* ZnSe: r²SCAN unit cell volume 181.9 Å³, number of atoms in the cell 8
* BaSi2 [P4332]: LDA unit cell volume 288.6 Å³, number of formula units Z 4
* PtHg₂Zn₃ [No. 123]: PBEsol unit cell volume 99.89 Å³, number of atoms in the cell 6, volume per atom 16.65 Å³
* Ge2As2STe4 [Cm]: PBEsol unit cell volume (Z = 2) 473.1 Å³
* CsBaBr₃ [No. 62]: PET-OMat-S (machine-learned potential) unit cell volume (Z = 4) 948.1 Å³, volume per atom 47.40 Å³
* FeCoNi [No. 107]: SevenNet-l3i5 (machine-learned potential) (remark: doubtful: it relaxed to a cell whose proportions differ from the given one's by over 8%) unit cell volume (Z = 2) 66.59 Å³
* ScB₃N₄ [No. 38]: GFN1-xTB (tight binding) unit cell volume (Z = 2) 116.7 Å³, volume per atom 7.296 Å³
* Fe2TiO4 [C2/m]: r2SCAN+U unit cell volume (Z = 4) 311.6 Å³
* TiVMnFe [No. 99]: PET-OMat-S (machine-learned potential) unit cell volume 49.52 Å³, number of atoms in the cell 4, volume per atom 12.38 Å³
* chalcopyrite ZnGeN₂: HSE06 unit cell volume 181.4 Å³, number of atoms in the cell 16
* LuBi₃O₆ [No. 148]: HSE06 unit cell volume (hexagonal axes) 1031 Å³, number of formula units Z 6, volume per atom 17.19 Å³
* ordered LaLuTeSe₀.₅S₀.₅ [No. 10]: HSE06 unit cell volume (8 atoms) 218.7 Å³
* TaCoNi₈Al₂ [No. 123]: PBE unit cell volume (Z = 1) 138.7 Å³
* Ru2O3 [C2/c]: r²SCAN unit cell volume (20 atoms) 208.0 Å³
* GdB6 [Pm-3m]: BEEF-vdW unit cell volume (7 atoms) 69.72 Å³
* K₁₅MgIn₁₅SnO₃₂ [No. 8]: r²SCAN unit cell volume 1856 Å³, number of formula units Z 2